Simulation summary

Ba₃Fe₂O₆ (I4/mmm), calculated at 600 K; r²SCAN+U; 50% thermal conductivity accumulation frequency at 100 nm grain size: 66 1/cm; 90% thermal conductivity accumulation frequency at 100 nm grain size: 323 1/cm
ZnMnO(PO4) (C2/c), at 300 K; r²SCAN+U; 50% thermal conductivity accumulation frequency at 100 nm grain size: 138 1/cm; 90% thermal conductivity accumulation frequency at 100 nm grain size: 612 1/cm
NZP-type BaTi₄(PO₄)₆, calculated at 300 K; r2SCAN; 50% thermal conductivity accumulation frequency at 100 nm grain size: 110 1/cm; 90% thermal conductivity accumulation frequency at 100 nm grain size: 338 1/cm
PtCr₂O₆ (Pnnm), calculated at 600 K; r²SCAN+U; 50% thermal conductivity accumulation frequency at 100 nm grain size: 100 1/cm; 90% thermal conductivity accumulation frequency at 100 nm grain size: 252 1/cm
Lu₂Si₂O₇ (P2₁/c), calculated at 300 K; r2SCAN; 50% thermal conductivity accumulation frequency at 100 nm grain size: 73 1/cm; 90% thermal conductivity accumulation frequency at 100 nm grain size: 221 1/cm
BaGeN₂ (Cmce), calculated at 300 K; r2SCAN; 50% thermal conductivity accumulation frequency at 100 nm grain size: 70 1/cm; 90% thermal conductivity accumulation frequency at 100 nm grain size: 381 1/cm
Hf₂ZrNi₄Bi₂Sb₂ (I4̄2m), calculated at 600 K; r2SCAN; 50% thermal conductivity accumulation frequency at 100 nm grain size: 54 1/cm; 90% thermal conductivity accumulation frequency at 100 nm grain size: 135 1/cm
RhSbO₄ (P2₁/c), calculated at 600 K; r2SCAN; 50% thermal conductivity accumulation frequency at 100 nm grain size: 118 1/cm; 90% thermal conductivity accumulation frequency at 100 nm grain size: 281 1/cm